First-principles data

spinel Cr2CuTe4 by DFT (r2SCAN) -> volume of the unit cell 1406 Å³, number of atoms in the cell 56
RbVBr6 in C2/m by DFT (LDA) -> volume of the unit cell (16 atoms) 479.2 Å³
C19H17N in P21 by r2SCAN+rVV10 -> volume of the unit cell 677.8 Å³, number of formula units Z 2, volume per atom 9.160 Å³
Hf2PtS4Se2 in P3m1 by rVV10 -> volume of the unit cell (9 atoms) 204.4 Å³, volume per atom 22.71 Å³